First-principles data

| crystal | symmetry | case | theory | remark | wire-grid extinction ratio (ER) at λ = 193 nm [dB] | wire-grid transmittance T at λ = 193 nm [%] | 193 nm refractive index (RI) of the film | extinction coefficient k of the film at 193 nm |
|---|---|---|---|---|---|---|---|---|
| CsGdSiS4 | P212121 | gap: HSE06, wavelength: 193, period: 100, width: 30, height: 150 | an index that was given by hand | with an index that was given by hand | 26.1 | 26 | 2.58 | 0.75 |